When the (110) surface of Li₄RhH₅ (I4/m) is calculated with r²SCAN, the surface energy is 0.6 J/m2.
When Rb₂LaSmO₄ (P2/m) is calculated with r²SCAN, the electron mass (at 11° from [10−1]) is 0.62 m_e, the electron mass (at 15° from [101]) is 0.70 m_e and the electron mass (along b) is 0.71 m_e.